Calculated properties

With DFT-HSE06, we obtain for PZT 50/50 [P4/mmm, no. 123] (at 3 GPa) a calculated smallest direct gap of 2.835 eV.

With DFT-HSE06, we obtain for AgCuK2C4 [P4_2/mnm, no. 136] a calculated minimum direct band gap of 3.29 eV.

With r2SCAN+rVV10, we obtain for zinc indium telluride [I-4, no. 82] a calculated density of 5.72 g cm⁻³, a formation energy with respect to competing phases of -17 meV atom⁻¹ and a crystal binding energy relative to isolated atoms of 2.90 eV per atom. In the lab, it shows a density of 5.83 g/cm³ (defect chalcopyrite).

With DFT-r2SCAN, we obtain for iron mononitride [P6_3mc, no. 186] a calculated density of 5.24 g cm⁻³ and a crystal binding energy relative to isolated atoms of 4.85 eV per atom.

With r2SCAN+U, with Yb²⁺ and U = 5 eV, we obtain for Yb4As2O [I4/mmm, no. 139] (U: 5, valence: 2) a position of the highest occupied 4f level (r2SCAN+U) of -0.6 eV.

Calculations on Rb2Po2O5 [Imm2, no. 44] with HSE06 with spin-orbit coupling yield a Rashba spin-orbit coupling parameter at the top of the valence band in HSE06 of 2.66 eV Å, an overall uniaxial spin fraction at the conduction band minimum in HSE06 of 84 %, a difference between the minimum direct gap and the fundamental gap (HSE06+SOC) of 0.04 eV, an overall single-axis fraction of the VBM spin texture (HSE06) of 57 % and a HSE06 VBM valley splitting of 0.000 meV.

With PBE0, we obtain for spinel sodium tungstate a calculated band gap of 7.45 eV.

Calculations on Th2N2Se [P-3m1, no. 164] with DFT-r2SCAN yield a volume per atom of 20.3 Å3/atom.